Computed values

Formula & Symmetry & Case & Functional & Remark & Result \\
\hline
LuLaC2 & R-3m & - & r2SCAN+rVV10 & - & N(E) within ~0.2 eV of E$_{F}$ 1.202 states/eV per atom \\
Nb$_{2}$Pt$_{5}$Al & Pmmm & - & LDA & - & N(E) within ~0.2 eV of E$_{F}$ 1.029 states/eV per atom \\
Hf$_{6}$PdGa$_{2}$ & P-62m & - & HSE & - & N(E) within ~0.2 eV of E$_{F}$ 0.552 states/eV per atom \\
BaMgAl & I4/mmm & - & r2SCAN+SOC & - & N(E) within ~0.2 eV of E$_{F}$ 0.634 states/eV per atom \\
ordered In$_{2}$S$_{0.5}$Te$_{2.5}$ & C2/m & - & BEEF-vdW & - & N(E) within ~0.2 eV of E$_{F}$ 0.424 states/eV per atom \\
GdNi$_{2}$P$_{2}$ & I4/mmm & - & EV93 & - & N(E) within ~0.2 eV of E$_{F}$ 0.331 states/eV per atom; spin polarisation in the vicinity of the Fermi level 0.34 %; max. atomic spin moment m$_{s}$ 6.742 Bohr magnetons \\
Rh$_{3}$Zn$_{2}$Sb & P-3m1 & +3% uniaxial strain along [11-20] & BEEF-vdW & - & N(E) within ~0.2 eV of E$_{F}$ 0.575 states/eV per atom; uniaxial stress (+ tensile, − compressive) 4.359 GPa \\
YNi$_{3}$Si$_{2}$ & P6/mmm & - & LDA & - & N(E) within ~0.2 eV of E$_{F}$ 0.778 states/eV per atom \\
BaPbAu$_{2}$As$_{2}$ & P-3m1 & +1.6% biaxial strain in the (11-20) plane, other dimensions held & HSE & - & N(E) within ~0.2 eV of E$_{F}$ 0.102 states/eV per atom \\
Sc2C & P-3m1 & -2.25% biaxial strain in the (0001) plane & WC & - & N(E) within ~0.2 eV of E$_{F}$ 0.843 states/eV per atom; ⟨v$_{F}$⟩ 2.164 10⁵ m/s \\
Rh$_{2}$CuV & Fm-3m & - & r2SCAN-L & doubtful: the average over energy may be far from the value at the Fermi level itself, and can even change the other way & N(E) within ~0.2 eV of E$_{F}$ 0.433 states/eV per atom \\
Hf$_{3}$C$_{2}$N & P-3m1 & - & GGA-PBEsol & - & N(E) within ~0.2 eV of E$_{F}$ 0.160 states/eV per atom; Voigt–Reuss–Hill shear modulus 200.8 GPa; VRH-averaged elastic modulus E 478.6 GPa; elastic stiffness constant C$_{11}$ 524.3 GPa; elastic stiffness constant C$_{12}$ 123.6 GPa; elastic stiffness constant C$_{13}$ 131.8 GPa \\
Ni$_{3}$Al$_{3}$Si & R-3m & - & optB86b-vdW & - & N(E) within ~0.2 eV of E$_{F}$ 0.334 states/eV per atom \\
Ti$_{5}$Hf & Amm2 & - & r²SCAN & - & N(E) within ~0.2 eV of E$_{F}$ 0.941 states/eV per atom \\
CaLa$_{4}$Au$_{5}$ & - & (110) thin film, about 10 Å thick ({110} on the underlying cubic axes), with Li for the outermost Ca & r²SCAN & - & N(E) within ~0.2 eV of E$_{F}$ 0.776 states/eV per atom \\
chromium diarsenide & C2/m & +3% uniaxial strain along [001] & OFR2 & - & N(E) within ~0.2 eV of E$_{F}$ 0.351 states/eV per atom; E$_{strained}$ − E$_{unstrained}$ 8.606 meV atom⁻¹; uniaxial stress (+ tensile, − compressive) 6.397 GPa \\